Computed values

According to DFT (PBEsol), GaAuCu2Se4 in I-42m (+2% isotropic strain within the (100) plane) has a volume of 22.1 Å³/atom.
At the DFT (r2SCAN) level, Mo2VN4 in Pm shows a volume of 10.3 Å³/atom.
According to DFT (r2SCAN), ordered Ta0.5Nb0.5N in Pmma has a volume of 10.6 Å³/atom.
According to WC, TiNbC2 in P4/mmm has a volume of 10.6 Å³/atom.